When Y7Ni2Te2 (Imm2) is calculated with PET-OMat-S (machine-learned potential), the volume of the unit cell (22 atoms) is 582.2 Å³ and the volume per atom is 26.46 Å³. When Mg6Se5S (C2/m) is calculated with r2SCAN, the volume of the unit cell (Z = 2) is 480.2 Å³. We ran r²SCAN+rVV10 on Cd4As2Br3 (Pa-3) and found that its volume of the unit cell is 2011 Å³ and its number of formula units Z is 8. We ran r²SCAN+rVV10 on AgHgAt2 (P-1) and found that its volume of the unit cell is 285.8 Å³ and its number of formula units Z is 2. When gallium(III) selenide (R-3c) is calculated with WC, the volume of the unit cell (hexagonal axes) is 658.5 Å³ and the number of atoms in the cell is 30. When TaCo4Ga3 (I4/mmm) is calculated with r2SCAN, the volume of the unit cell is 196.8 Å³ and the number of formula units Z is 2. We ran r²SCAN+rVV10 on Cs2PdC2 (P-3m1) and found that its volume of the unit cell (5 atoms) is 143.2 Å³. When CsKTa2Si4O14 (Amm2) is calculated with r2SCAN, the volume of the unit cell (44 atoms) is 642.8 Å³ and the volume per atom is 14.61 Å³. We ran r2SCAN on Ag2HgTeBr2 (Cmc21) and found that its volume of the unit cell (Z = 4) is 734.9 Å³ and its volume per atom is 30.62 Å³. We ran PBEsol on ordered KI0.75Cl0.25 (Im-3m) and found that its volume of the unit cell is 565.2 Å³ and its number of atoms in the cell is 16. When Ca2PtNi3 (R-3m) is calculated with HISS, the volume of the unit cell (hexagonal axes) is 288.3 Å³, the number of formula units Z is 3 and the volume per atom is 16.02 Å³. When MgCd2S3 (Cmc21) is calculated with r2SCAN, the volume of the unit cell is 586.5 Å³ and the number of atoms in the cell is 24.